Computed values

Calculations on the Mo_Re defect in LiBa2ReN4 (P2_1/m) with r2SCAN with HSE06 band edges yield a no. of unpaired electrons for defect charge +3 of 0.00, a no. of unpaired electrons for defect charge +1 of 0.00, a no. of unpaired electrons for defect charge 0 of 1 and a no. of unpaired electrons for defect charge -1 of 0.00.